First-principles data

Within DFT (PBEsol), Sc2Ti11Mo8Pt3B24 [Pmmm] (element: Pt) is found to have a specific surface energy of the easiest face in its most favourable termination of 1.90 J/m². TiTeS [P-3m1] was studied in r2SCAN+rVV10, where its specific surface energy of the easiest face in its most favourable termination equals 0.31 J/m² and its WF of the most easily formed facet in its most stable termination equals 4.80 eV. Within r2SCAN+rVV10, Hf2NbTe2 [I4/mmm] is found to have a specific surface energy of the easiest face in its most favourable termination of 0.24 J/m² and a WF of the most easily formed facet in its most stable termination of 4.00 eV. Within r2SCAN meta-GGA, Mn<sub>2</sub>Fe<sub>3</sub>Al<sub>4</sub> [P-3m1] is found to have a specific surface energy of the easiest face in its most favourable termination of 1.65 J/m² and a WF of the most easily formed facet in its most stable termination of 4.49 eV. MgZr3N4 [Pm-3m] was studied in r2SCAN meta-GGA, where its specific surface energy of the easiest face in its most favourable termination equals 1.53 J/m². Mn4AlB5 [Cmcm] (element: Al) was studied in r2SCAN meta-GGA, where its specific surface energy of the easiest face in its most favourable termination equals 1.82 J/m² and its WF of the most easily formed facet in its most stable termination equals 4.00 eV.